compound  symmetry  theory  result
rhombohedral TlSbCl6  R-3, rhombohedral  r2SCAN+rVV10  net magnetization 0.00 μB per atom
monoclinic Ra3PdSe5 (radium palladium selenide)  P2_1/m, monoclinic  r2SCAN+rVV10  volume 33.2 A^3/atom